Computed values

Ag₂.₂₅Cu₀.₇₅PS₄ (space group Pmn2₁), configurationally random alloy; hybrid DFT (HSE06); calculated band gap in the presence of spin-orbit coupling 2.26 eV; calculated bandgap bowing coefficient b -0.01 eV
CuIn₄AlTe₈ (space group P4̄2m); PBEsol+D3; electron band mass 0.12 mₑ
CH₁₀AlFN₂O₆P₂ (space group Cmcm), S_F center; hybrid DFT (HSE06); transition level ε(2+/3+) measured from the VBM 0.68 eV; transition level ε(2+/3+) measured down from the CBM 6.66 eV; transition level ε(+/2+) measured from the VBM 1.15 eV; transition level ε(+/2+) measured down from the CBM 6.19 eV; transition level ε(0/+) measured from the VBM 2.14 eV; transition level ε(0/+) measured down from the CBM 5.20 eV
BeCdSn2As4 (space group I-4), Al on Be's site; DD-RSH-CAM (remark: further charges may be stable); transition level ε(0/+) measured from the VBM 0.86 eV; transition level ε(0/+) measured down from the CBM 0.00 eV
NbN(101̄0) [P6̄m2]/C(100) [Fd3̄m] interface; r²SCAN+rVV10; shortest distance across the interface 1.47 Å
IrSi₆₄ (space group P4̄3m); DFT (r2SCAN); E_form 0.03 eV/atom
InGaAl2N4 (space group R-3m); DFT (PBEsol); calculated E_gap 2.04 eV
Ba₂MgP₂ (space group Cmc2₁); r²SCAN+rVV10 shifted to the HSE06 gap; calculated absorption onset energy minus bandgap 0.27 eV; direct absorption onset at α = 10 μm⁻¹ 2.46 eV; optical absorption coefficient for vertical transitions at a wavelength of 589 nm 2.8 per μm; ideal solar cell efficiency for a 0.5 μm thick absorber with direct absorption only 20.3 %
AgCrTaS₄ (space group Imma); DFT (r2SCAN); Ag–S nearest-neighbor distance 2.45 Å; Cr–S nearest-neighbor distance 2.46 Å; Ta–S nearest-neighbor distance 2.46 Å
wurtzite AlN (space group P6₃mc), Mg_Al-Hᵢ; hybrid DFT (HSE06); total spin moment for q = +1 1 μB; total spin moment for q = 0 0 μB; total spin moment for q = -2 0 μB
MgP₂ (space group I4₁22); DFT (r2SCAN); bulk modulus K 50 GPa
P21/m HfSe3(001) on R-3c Al2O3(01-12); r²SCAN+rVV10; W_sep 0.425 J m⁻²; shortest distance across the interface 3.03 Å; potential step due to the interface dipole -0.415 eV
MoPtGe (space group Pnma); DFT (r2SCAN); atomic volume 15.2 A^3/atom
N-phase NaNbO₃, T = 300 K; DFT (r2SCAN); a-axis phonon thermal conductivity κ_ph 3.8 W m-1 K-1; b-axis lattice thermal conductivity 3.8 W m-1 K-1; c-axis lattice thermal conductivity 3.9 W m-1 K-1
Hf₂(PO₄)₂(SO₄) (space group Cc); hybrid DFT (HSE06); optical dielectric constant 2.59; RI 1.61; n_max − n_min 0.022; sub-bandgap reflectance 0.054; optical polarizability 21.3 Å³ per formula unit
MnGa₂WO₈ (space group Cmmm), T = 300 K; r²SCAN+U; percentage ratio of third-order to harmonic forces under classical thermal sampling 13; percent 4-phonon contribution to τ⁻¹ of heat-carrying phonons 19; coherences' conductivity κ_C as a percentage of total lattice thermal conductivity 7